We ran r2SCAN+rVV10 with HSE06 band edges on the SnSe₂/HgI₂ vdW heterojunction and found that its conduction band discontinuity ΔEc (positive if higher in the top layer) is -1.14 eV.